formula	symmetry	functional	unit-cell volume [Å³]	number of atoms in the cell	volume per atom [Å³]
Sn2MgI6	C2/m	rev-vdW-DF2	702.2	18	39.01